Computed values

* KMgInSb$_{2}$ in Pmc2$_{1}$, orthorhombic: r2SCAN+rVV10 cell volume 651.6 Å³, number of atoms in the cell 20, volume per atom 32.58 Å³
* Ga2AlNSb2 in P3m1: DFT (r2SCAN) cell volume (6 atoms) 138.3 Å³
* Ta$_{4}$Ru$_{3}$ in P6/mmm, hexagonal: MACE-MPA-0 (machine-learned potential) cell volume (7 atoms) 114.9 Å³
* Al$_{8}$As$_{7}$Bi in Pmm2, orthorhombic: GFN1-xTB (tight binding) cell volume 375.5 Å³, number of formula units Z 1
* AgSbS$_{3}$ in Cmcm, orthorhombic: MACE-MPA-0 (machine-learned potential) cell volume (20 atoms) 451.3 Å³
* F in Cmce: DFT-LDA cell volume 86.48 Å³, number of atoms in the cell 8
* K$_{2}$MoO$_{4}$ in C2/m, monoclinic: r2SCAN+rVV10 cell volume 492.2 Å³, number of atoms in the cell 28
* CsCl-type RhIn: DFT (r2SCAN) cell volume (Z = 1) 32.89 Å³, volume per atom 16.45 Å³
* K4CoZn3F12 in Cmmm: PBE+U cell volume 563.6 Å³, number of atoms in the cell 40
* PbHfH$_{6}$ in C2/m, monoclinic: DFT (PBEsol) cell volume 134.8 Å³, number of formula units Z 2
* BaSr2Ti3O9 in P-3m1: MACE-MPA-0 (machine-learned potential) cell volume 188.3 Å³, number of atoms in the cell 15
* U$_{2}$Hf in P6/mmm, hexagonal: LDA+SOC cell volume 57.68 Å³, number of atoms in the cell 3, volume per atom 19.23 Å³
* YPt$_{2}$Au$_{3}$ in Imm2, orthorhombic: DFT (r2SCAN) cell volume (Z = 2) 222.8 Å³
* HfVN$_{2}$ in P$\bar{6}$m2, hexagonal: DFT (PBE) cell volume (Z = 1) 40.78 Å³
* CuInSi2As4 in I-4: DFT (r2SCAN) cell volume 356.0 Å³, number of formula units Z 2
* Hg$_{3}$ZnS$_{3}$Se in Pm, monoclinic: hybrid DFT (HSE06) cell volume 201.1 Å³, number of formula units Z 1, volume per atom 25.14 Å³
* HfCo$_{6}$Ge$_{6}$ in P6/mmm, hexagonal: DFT (PBEsol) cell volume 165.0 Å³, number of atoms in the cell 13, volume per atom 12.69 Å³
* NaLi$_{3}$FeH$_{6}$ in R$\bar{3}$m, rhombohedral: DFT (r2SCAN) cell volume (hexagonal axes) 306.9 Å³, number of formula units Z 3, volume per atom 9.300 Å³
* CSi$_{3}$ in R3m, rhombohedral: MACE-MPA-0 (machine-learned potential) cell volume (hexagonal axes, Z = 6) 348.3 Å³
* Cs$_{2}$LiLuCl$_{6}$ in Fm$\bar{3}$m, cubic: DFT-LDA cell volume 1020 Å³, number of formula units Z 4
* Cs$_{2}$KZrOF$_{5}$ in I4mm, tetragonal: DFT (r2SCAN) cell volume (20 atoms) 401.7 Å³, volume per atom 20.09 Å³
* Zr$_{2}$Ir in I4/mcm, tetragonal: DFT (PBEsol) cell volume 235.7 Å³, number of atoms in the cell 12
* V₂RuIrRh₈ in C2/m: hybrid DFT (HSE06) cell volume (24 atoms) 320.6 Å³
* ordered Ba$_{0.5}$Sr$_{0.5}$ZnO$_{2}$ in Amm2, orthorhombic: DFT (r2SCAN) cell volume 234.2 Å³, number of atoms in the cell 16
* Cu$_{5}$Si in C2/m, monoclinic: DFT (r2SCAN) cell volume 277.7 Å³, number of formula units Z 4
* YAgOSe in R$\bar{3}$m, rhombohedral: DFT (r2SCAN) cell volume (hexagonal axes) 447.5 Å³, number of atoms in the cell 24
* wurtz-stannite ZnCu$_{2}$SiS$_{4}$: r2SCAN+D3(BJ) cell volume 281.8 Å³, number of formula units Z 2, volume per atom 17.61 Å³
* Tl$_{2}$ZnSnSe$_{4}$ in I$\bar{4}$2m, tetragonal: DFT (r2SCAN) cell volume (Z = 2) 443.4 Å³
* ordered CuIn$_{0.5}$Al$_{0.5}$O$_{2}$ in C2/m, monoclinic: DFT-LDA cell volume 184.8 Å³, number of atoms in the cell 16, volume per atom 11.55 Å³
* WFeIr$_{2}$ in Cmcm, orthorhombic: DFT (r2SCAN) cell volume 221.6 Å³, number of atoms in the cell 16, volume per atom 13.85 Å³
* KCa2TaO5 in Immm: hybrid DFT (HSE06) cell volume 259.0 Å³, number of atoms in the cell 18
* HfN in P6$_{3}$/mmc, hexagonal: r2SCAN-L cell volume 46.37 Å³, number of atoms in the cell 4, volume per atom 11.59 Å³